Calculations on galena (PbS) [Fm-3m] with r²SCAN+rVV10 yield a cell volume of 209.8 Å³ and a number of formula units Z of 4.